When orthorhombic Rb4ZnBi2 (C2221) is calculated with r²SCAN+rVV10, the volume of the unit cell is 1238 Å³ and the number of atoms in the cell is 28.
We ran vdW-DF-cx on tetragonal PbGe9 (I-4m2) and found that its volume of the unit cell (Z = 2) is 505.3 Å³.
When K3TaTe2Se2 (Fmm2) is calculated with r²SCAN+rVV10, the volume of the unit cell (32 atoms) is 1124 Å³.
We ran DFT-r2SCAN on hexagonal Zr6IrSb2 (P-62m) and found that its volume of the unit cell (9 atoms) is 196.7 Å³.
When tetragonal lanthanum copper oxyselenide (P4/nmm) is calculated with vdW-DF-C09, the volume of the unit cell (8 atoms) is 141.9 Å³.
When tetragonal TmAu2 (I4/mmm) is calculated with HSE06+D3, the volume of the unit cell (6 atoms) is 114.1 Å³.
When MoCo3SiGe3 (P1) is calculated with DFT-PBEsol, the volume of the unit cell is 101.6 Å³ and the number of atoms in the cell is 8.
We ran PBEsol+D3(BJ) on tetragonal MgZnGeSiAs4 (I-4) and found that its volume of the unit cell is 356.7 Å³ and its number of formula units Z is 2.
When MgCdTeS (Cm) is calculated with OFR2, the volume of the unit cell is 446.7 Å³ and the number of formula units Z is 4.
We ran rev-vdW-DF2 on monoclinic NbSeS (Pm) and found that its volume of the unit cell is 243.5 Å³ and its number of formula units Z is 4.
We ran DFT-PBEsol on Ti4Co2Al5 (P2/m) and found that its volume of the unit cell (11 atoms) is 165.4 Å³.
We ran DFT-HSE06 on monoclinic NiCu3 (C2/m) (remark: doubtful) and found that its volume of the unit cell (Z = 2) is 94.48 Å³.